1. rhombohedral ScZn8Zr3 (space group #160): r2SCAN ħω_p 3.27 eV, square root of the mean-square Fermi velocity 4.44 ×10⁵ m/s, bulk resistivity × electron mean free path 21.8 ×10⁻¹⁶ Ω m², minimum plasma frequency 3.13 eV, maximum plasma frequency 3.34 eV, ρλ product along the best axis 21.2 ×10⁻¹⁶ Ω m²
2. orthorhombic AgZn3 (space group #25): r2SCAN ħω_p 8.71 eV, square root of the mean-square Fermi velocity 14.4 ×10⁵ m/s, bulk resistivity × electron mean free path 9.55 ×10⁻¹⁶ Ω m², minimum plasma frequency 8.55 eV, maximum plasma frequency 8.81 eV, ρλ product along the best axis 9.48 ×10⁻¹⁶ Ω m²
3. orthorhombic Ir5Nb2Rh (space group #55): r2SCAN ħω_p 4.84 eV, square root of the mean-square Fermi velocity 6.42 ×10⁵ m/s, bulk resistivity × electron mean free path 14.6 ×10⁻¹⁶ Ω m², minimum plasma frequency 4.33 eV, maximum plasma frequency 5.18 eV, ρλ product along the best axis 13.0 ×10⁻¹⁶ Ω m²
4. tetragonal ScSrZn2 (space group #123): r2SCAN ħω_p 4.03 eV, square root of the mean-square Fermi velocity 4.33 ×10⁵ m/s, bulk resistivity × electron mean free path 14.3 ×10⁻¹⁶ Ω m², minimum plasma frequency 1.71 eV, maximum plasma frequency 4.79 eV, ρλ product along the best axis 10.4 ×10⁻¹⁶ Ω m²
5. Pd13Cu3 (space group Amm2): r2SCAN ħω_p 4.53 eV, square root of the mean-square Fermi velocity 2.98 ×10⁵ m/s, bulk resistivity × electron mean free path 9.31 ×10⁻¹⁶ Ω m², minimum plasma frequency 4.22 eV, maximum plasma frequency 4.75 eV, ρλ product along the best axis 8.63 ×10⁻¹⁶ Ω m²
6. monoclinic AgAu2Zn4 (space group #11): r2SCAN ħω_p 5.89 eV, square root of the mean-square Fermi velocity 9.90 ×10⁵ m/s, bulk resistivity × electron mean free path 15.0 ×10⁻¹⁶ Ω m², minimum plasma frequency 5.23 eV, maximum plasma frequency 6.64 eV, ρλ product along the best axis 13.0 ×10⁻¹⁶ Ω m²
7. orthorhombic In2RhSm (space group #63): r2SCAN ħω_p 4.03 eV, square root of the mean-square Fermi velocity 5.19 ×10⁵ m/s, bulk resistivity × electron mean free path 16.3 ×10⁻¹⁶ Ω m², minimum plasma frequency 3.69 eV, maximum plasma frequency 4.37 eV, ρλ product along the best axis 13.9 ×10⁻¹⁶ Ω m²
8. cubic CoFeMnSb (space group #216): r2SCAN ħω_p 4.01 eV, square root of the mean-square Fermi velocity 4.11 ×10⁵ m/s, bulk resistivity × electron mean free path 13.7 ×10⁻¹⁶ Ω m², spin polarization of the current 93 %
9. tetragonal Au2GaSnSr (space group #129): r2SCAN ħω_p 5.24 eV, square root of the mean-square Fermi velocity 7.60 ×10⁵ m/s, bulk resistivity × electron mean free path 14.6 ×10⁻¹⁶ Ω m², minimum plasma frequency 2.88 eV, maximum plasma frequency 6.08 eV, ρλ product along the best axis 10.7 ×10⁻¹⁶ Ω m²
10. tetragonal CoLaNiSi2 (space group #119): r2SCAN ħω_p 4.53 eV, square root of the mean-square Fermi velocity 5.34 ×10⁵ m/s, bulk resistivity × electron mean free path 13.6 ×10⁻¹⁶ Ω m², minimum plasma frequency 4.05 eV, maximum plasma frequency 5.36 eV, ρλ product along the best axis 9.87 ×10⁻¹⁶ Ω m²
11. rhombohedral Mg4Pt2Zn (space group #166): r2SCAN ħω_p 5.32 eV, square root of the mean-square Fermi velocity 7.36 ×10⁵ m/s, bulk resistivity × electron mean free path 14.0 ×10⁻¹⁶ Ω m², minimum plasma frequency 3.99 eV, maximum plasma frequency 5.88 eV, ρλ product along the best axis 12.1 ×10⁻¹⁶ Ω m²
12. monoclinic CuHf3Si3 (space group #12): r2SCAN ħω_p 3.08 eV, square root of the mean-square Fermi velocity 4.24 ×10⁵ m/s, bulk resistivity × electron mean free path 23.1 ×10⁻¹⁶ Ω m², minimum plasma frequency 2.80 eV, maximum plasma frequency 3.51 eV, ρλ product along the best axis 18.7 ×10⁻¹⁶ Ω m²